Computed values

V5WC3 (space group P3m1), constrained to the Nb5WC3 lattice
functional: DFT (r2SCAN)
calculated Eg: 0.00 eV

Zn2SiO4 (space group Pbca)
functional: hybrid DFT (HSE06)
calculated Eg: 4.65 eV
expt.: Zn2SiO4 (willemite, R-3): band gap = 5.4 eV

alpha-PbO2 (space group Pbcn), +1.2% shear deformation between [001] and [100]
functional: DFT-PBEsol
calculated Eg: 0.00 eV
expt.: unstrained PbO2 (β, P42/mnm): optical gap = 1.7 eV

Zr2InAl (space group I-4m2)
functional: r2SCAN+D3(BJ)-ATM
calculated Eg: 0.00 eV

CrNCl (space group Pmmn)
functional: hybrid DFT (HSE06)
calculated Eg: 0.00 eV

Pb4AtBr7 (space group P3m1)
functional: hybrid DFT (HSE06)
calculated Eg: 2.72 eV

Sr3CaMn3TiO12 (space group Pma2)
functional: hybrid DFT (HSE06)
calculated Eg: 1.91 eV

InAl3Sb2As2 (space group R3m)
functional: hybrid DFT (HSE06)
calculated Eg: 0.36 eV

NiBTe3 (space group Pnnm)
functional: r2SCAN+rVV10
calculated Eg: 0.00 eV

C8H8Br2Pt (space group P2_1/c)
functional: r2SCAN+rVV10
calculated Eg: 2.47 eV

Sc2AsO (space group R-3m)
functional: DFT (r2SCAN)
calculated Eg: 0.00 eV

Ge3Se5F2 (space group P2_1)
functional: HSE06+D3
calculated Eg: 2.32 eV

Ti2PtS3Se3 (space group P3m1)
functional: HISS
calculated Eg: 0.66 eV

AuSn (space group P-6m2), constrained to the AuAl lattice
functional: hybrid DFT (HSE06)
calculated Eg: 0.00 eV
expt.: unstrained AuSn (B8_1, P63/mmc): band gap = 0 eV (a metal, no gap)

ScAlO3 perovskite (space group Pnma)
functional: hybrid DFT (HSE06)
calculated Eg: 6.58 eV

RbNa2SbS4 (space group I-42m)
functional: hybrid DFT (HSE06)
calculated Eg: 3.52 eV

NiPSe3 (space group C2/m)
functional: hybrid DFT (HSE06)
calculated Eg: 2.42 eV
expt.: optical gap = 1.2 eV

V0.375Ga0.625N (space group P6_3mc), random-alloy phase
functional: hybrid DFT (HSE06)
calculated Eg: 1.84 eV

C16H20O3 (space group P-1)
functional: hybrid DFT (HSE06)
calculated Eg: 2.86 eV

CsGdCdTe3 (space group Cmcm)
functional: hybrid DFT (HSE06)
calculated Eg: 2.24 eV

Mg2SeS (space group R-3m)
functional: hybrid DFT (HSE06)
calculated Eg: 2.89 eV

KAgO2 (space group Cmcm)
functional: r2SCAN0
calculated Eg: 3.57 eV

Zn6S3SeTe2 (space group P3m1)
functional: MGGAC
calculated Eg: 1.37 eV

Cu4I2BrCl (space group I-42m)
functional: hybrid DFT (HSE06)
calculated Eg: 2.33 eV